First-principles data

Within r2SCAN+rVV10, S-terminated Ti₂SC(0001) (211 MAX structure) covered by Au(111) is found to have a work of interfacial separation per unit area of 1.07 J/m², a work of adhesion (lesser of the work of separation and twice the metal surface energy) of 1.07 J/m², a Young's contact angle of 97.3 deg and an interfacial separation of 2.57 Å.
Y₄P₃ in R3̄m, #166 was studied in r2SCAN+rVV10, where its Drude plasma frequency equals 2.46 eV, its v_F,rms equals 4.56 ×10⁵ m/s, its bulk resistivity × electron mean free path equals 38.3 ×10⁻¹⁶ Ω m², its lowest free-carrier plasma energy equals 1.11 eV, its highest plasma frequency ω_p in any direction equals 2.91 eV and its ρ × λ (best axis) equals 27.3 ×10⁻¹⁶ Ω m².
RuBiS in P2₁/c, #14 (at T = 600 K) was studied in r²SCAN, where its wavenumber below which modes carry 50% of the heat in a polycrystal with 100 nm grains equals 59 cm⁻¹ and its wavenumber below which modes carry 90% of the heat in a polycrystal with 100 nm grains equals 106 cm⁻¹.
Within r2SCAN+rVV10 shifted to the HSE06 gap, BeN₂H₆F₂ in P2₁/c, #14 is found to have a refractive index in the long-wavelength limit of 1.45, a high-frequency dielectric constant of 2.10, an index of refraction n for 589 nm light of 1.46, a zero-frequency electronic birefringence Δn(0) of 0.018, an optical anisotropy Δn (589 nm) of 0.018 and a constringence of 100.
Within r2SCAN shifted to the HSE06 gap, TeO₂ in Ima2, #46 is found to have a refractive index along the a axis at 589 nm of 2.30, a refractive index n_b at 589 nm of 2.21 and a refractive index at 589 nm for light polarized along c of 2.02. In experiments on TeO2 (P41212), the refractive index is 2.41 (along c). In experiments on TeO2 (phase not stated), the refractive index is 2.18 (single crystal, in the basal plane, long-wavelength limit).
CuRe2(NH3)4O8 in P-1 was studied in r2SCAN+U+rVV10, where its J_s equals 0.042 T.
Holes in CdZn2Te3 in Cc was studied in r2SCAN + spin-orbit coupling, where its Seebeck coefficient at 300 K and a carrier concentration of 1e+18 cm⁻³ equals 462 uV/K, its Seebeck coefficient at 300 K and a carrier concentration of 1e+19 cm⁻³ equals 268 uV/K, its Seebeck coefficient at 300 K and a carrier concentration of 1e+20 cm⁻³ equals 103 uV/K and its Seebeck coefficient at 300 K and a carrier concentration of 1e+21 cm⁻³ equals 30 uV/K.
C vacancy in Al2CS in I-42d (in the growth that favours it most) was studied in r2SCAN with HSE06 band edges (remark: further charges may be stable), where its formation energy ΔE_f with the Fermi level at the center of the bandgap equals 1.73 eV.